Zn$_2$TiO$_4$ (C2/m) by r²SCAN → shear modulus 52 GPa, Young's modulus 128 GPa
AgInSbS4 (Imma) by r²SCAN → shear modulus 18.0 GPa, Young's modulus 49.5 GPa, Poisson ratio 0.38, density 4.83 g/cm³, hydrostatic bulk modulus 66.9 GPa, universal anisotropy index 1.1
Sc3MgAg (Cmcm) by r²SCAN → shear modulus 31.0 GPa, Young's modulus 79.8 GPa, Poisson ratio 0.29, density 4.01 g/cm³, hydrostatic bulk modulus 63.2 GPa, universal anisotropy index 2.0
Y$_3$TaRu$_4$ (P4/mmm) by r²SCAN → shear modulus 66.2 GPa, Young's modulus 173 GPa, Poisson ratio 0.31, density 9.59 g/cm³, hydrostatic bulk modulus 148 GPa, universal anisotropy index 0.39
Sc$_3$BBi (Pm$\bar{3}$m) by r²SCAN → shear modulus 67.1 GPa, Young's modulus 158 GPa, Poisson ratio 0.18, density 5.77 g/cm³, hydrostatic bulk modulus 82.4 GPa, universal anisotropy index 0.11
Lu2Zn17 (R-3m) by r²SCAN → shear modulus 61.6 GPa, Young's modulus 153 GPa, Poisson ratio 0.24, density 8.43 g/cm³, hydrostatic bulk modulus 98.0 GPa, universal anisotropy index 0.03
Sr$_3$Ta$_2$VO$_9$ (P$\bar{3}$m1) by r2SCAN+U → shear modulus 97.4 GPa, Young's modulus 243 GPa, Poisson ratio 0.25, density 7.03 g/cm³, hydrostatic bulk modulus 160 GPa, universal anisotropy index 0.21
FeRh$_4$In$_3$ (P4/mmm) by r²SCAN → shear modulus 71.1 GPa, Young's modulus 189 GPa, Poisson ratio 0.33, density 10.7 g/cm³, hydrostatic bulk modulus 181 GPa, universal anisotropy index 0.82
OsSbTe (P2$_1$/c) by r2SCAN+rVV10 → shear modulus 89 GPa, Young's modulus 218 GPa
WZn$_7$ (Fm$\bar{3}$m) by r²SCAN → shear modulus 57.2 GPa, Young's modulus 149 GPa, Poisson ratio 0.30, density 9.34 g/cm³, hydrostatic bulk modulus 124 GPa, universal anisotropy index 0.84
Sr$_5$B$_4$TeO$_{14}$ (P4/mnc) by r²SCAN → shear modulus 42.2 GPa, Young's modulus 109 GPa, Poisson ratio 0.29, density 4.57 g/cm³, hydrostatic bulk modulus 84.7 GPa, universal anisotropy index 0.43
Ba3ScB9O18 (P63/m) by r²SCAN → shear modulus 34.7 GPa, Young's modulus 87.6 GPa, Poisson ratio 0.26, density 3.83 g/cm³, hydrostatic bulk modulus 53.8 GPa, universal anisotropy index 2.0
MgSc$_2$NbN$_4$ (P2/m) by r²SCAN → shear modulus 173 GPa, Young's modulus 413 GPa, Poisson ratio 0.20, density 5.05 g/cm³, hydrostatic bulk modulus 226 GPa, universal anisotropy index 0.03
ScHf$_3$Si$_4$ (Pm) by r²SCAN → shear modulus 88.9 GPa, Young's modulus 221 GPa, Poisson ratio 0.25, density 8.40 g/cm³, hydrostatic bulk modulus 145 GPa, universal anisotropy index 0.56
ullmannite-type PdSbS (P2$_1$3) by r²SCAN → shear modulus 37 GPa, Young's modulus 98 GPa
K$_2$BiMoO$_4$(PO$_4$) (Ibca) by r²SCAN → shear modulus 19.3 GPa, Young's modulus 51.8 GPa, Poisson ratio 0.34, density 4.15 g/cm³, hydrostatic bulk modulus 52.3 GPa, universal anisotropy index 2.6